First-principles data

Formula	Symmetry	Functional	Result
2H-SiC	No. 186	RPBE	conventional cell volume 42.76 Å³; number of atoms in the cell 4
BaPaP2	R-3m	r2SCAN	conventional cell volume (hexagonal axes) 334.1 Å³; number of atoms in the cell 12; volume per atom 27.84 Å³